AgAuK2S2 (C2/m, #12), (100) surface, 12.1 Å film
functional: HSE06 hybrid DFT
E_surf: 0.18 J m⁻²